First-principles data

Compound, Symmetry, Theory, Result
orthorhombic thallium nickel chloride (TlNiCl3), No. 62, r²SCAN+U+rVV10, ρ_calc 5.36 g/cm3; decomposition energy ΔEd (compound minus competing phases) -8 meV atom⁻¹
ZrAl3-type Pd3In, I4/mmm, DFT (r2SCAN), ρ_calc 11.28 g/cm3; decomposition energy ΔEd (compound minus competing phases) -23 meV atom⁻¹; cohesive energy per atom 4.18 eV per atom; total density of states (TDOS) at EF 0.19 per eV per atom
tetragonal yttrium manganese ruthenium silicide (YMn2Ru4Si2), No. 139, DFT (r2SCAN), ρ_calc 8.13 g/cm3; cohesive energy per atom 5.53 eV per atom; total density of states (TDOS) at EF 0.543 per eV per atom
rhombohedral calcium niobium nitride (Ca2NbN2), No. 160, r²SCAN+rVV10, ρ_calc 4.19 g/cm3; decomposition energy ΔEd (compound minus competing phases) 65 meV atom⁻¹; cohesive energy per atom 5.28 eV per atom; total density of states (TDOS) at EF 0.23 per eV per atom
orthorhombic barium neodymium gallium oxide (BaNdGaO4), No. 19, DFT (r2SCAN), ρ_calc 6.65 g/cm3; decomposition energy ΔEd (compound minus competing phases) -13 meV atom⁻¹
monoclinic sodium dithionate (Na2S2O6), No. 12, DFT-PBE, ρ_calc 2.48 g/cm3; decomposition energy ΔEd (compound minus competing phases) 29 meV atom⁻¹; cohesive energy per atom 4.27 eV per atom
orthorhombic lead hafnium tantalum oxide (Pb4Hf2Ta2O13), No. 44, r²SCAN+rVV10, ρ_calc 9.65 g/cm3; decomposition energy ΔEd (compound minus competing phases) -6 meV atom⁻¹; cohesive energy per atom 6.49 eV per atom
rhombohedral mercury iron fluoride (Hg3FeF6), No. 155, r²SCAN+U, ρ_calc 7.04 g/cm3; decomposition energy ΔEd (compound minus competing phases) 156 meV atom⁻¹
Lu2Co15Ni2, R-3m, DFT (r2SCAN), ρ_calc 9.58 g/cm3; decomposition energy ΔEd (compound minus competing phases) 27 meV atom⁻¹; cohesive energy per atom 4.77 eV per atom; total density of states (TDOS) at EF 0.86 per eV per atom
hexagonal Laves phase Mn2Co3Ge, P63/mmc, DFT (r2SCAN), ρ_calc 7.77 g/cm3; cohesive energy per atom 4.25 eV per atom; total density of states (TDOS) at EF 0.722 per eV per atom
hexagonal lanthanum gallium iodide (La2Ga2I), No. 194, DFT-PBE, ρ_calc 6.33 g/cm3; decomposition energy ΔEd (compound minus competing phases) -16 meV atom⁻¹; cohesive energy per atom 3.94 eV per atom; total density of states (TDOS) at EF 0.43 per eV per atom
monoclinic silver gold iodide (AgAuI2), No. 12, r²SCAN+rVV10, ρ_calc 7.10 g/cm3; cohesive energy per atom 2.60 eV per atom
cubic calcium silver oxide (CaAg3O4), No. 223, DFT (r2SCAN), ρ_calc 6.64 g/cm3; decomposition energy ΔEd (compound minus competing phases) 12 meV atom⁻¹; cohesive energy per atom 3.72 eV per atom; total density of states (TDOS) at EF 0.35 per eV per atom
Cs3V7O16, R3m, r²SCAN+U, ρ_calc 3.36 g/cm3; decomposition energy ΔEd (compound minus competing phases) 21 meV atom⁻¹
tetragonal sodium magnesium cobalt hydride (NaMg2CoH4), No. 121, DFT-PBE, ρ_calc 2.67 g/cm3; decomposition energy ΔEd (compound minus competing phases) 128 meV atom⁻¹; cohesive energy per atom 2.36 eV per atom
monoclinic RbCr5Te6Se2, No. 12, DFT (r2SCAN), ρ_calc 5.70 g/cm3; decomposition energy ΔEd (compound minus competing phases) -4 meV atom⁻¹; cohesive energy per atom 3.31 eV per atom